| crystal | symmetry | system | theory | cell volume per atom [A^3/atom] |
|---|---|---|---|---|
| Zn5In2S8 | I-4m2 | +1.6% uniaxial strain along [110] | HSE06 | 22 |